First-principles data

At the PET-OMAD-S (machine-learned potential) level, Ti2Nb2Si3Pd [Pmmm] shows a conventional cell volume of 118.2 Å³, a number of atoms in the cell of 8 and a volume per atom of 14.78 Å³. According to r2SCAN+D3(BJ), Zr2CS2 [#139] (remark: doubtful) has a conventional cell volume (Z = 2) of 207.2 Å³. At the DFT (PBEsol) level, Rb2LiRhH6 [#164] shows a conventional cell volume (Z = 1) of 148.2 Å³ and a volume per atom of 14.82 Å³. At the r2SCAN meta-GGA level, NdRuSi3 [#107] shows a conventional cell volume of 176.4 Å³, a number of atoms in the cell of 10 and a volume per atom of 17.64 Å³.